Computed values

crystal  space group  theory  result
In12(NF6)(PF6)11  P-3m1  r²SCAN  volume of the conventional unit cell 1429 Å³; number of formula units Z 1; volume per atom 14.89 Å³
Ti3MoGe2  P2/m  MACE-MPA-0 (machine-learned potential)  conventional cell volume (Z = 1) 92.68 Å³
TlPdUSe3  Cmcm  r²SCAN+rVV10  unit cell volume 602.9 Å³; number of formula units Z 4; volume per atom 25.12 Å³
YGa2  P6/mmm  r²SCAN  volume of the unit cell 62.49 Å³; number of atoms in the cell 3